DFT results

## Co<sub>3</sub>Hf<sub>2</sub>Ir (#166)
DFT-r2SCAN results
remark: doubtful: the cells may be in different spin or electronic states, so their differences needn't come from the stated change
cell volume (hexagonal axes, 18 atoms): 262.6 Å³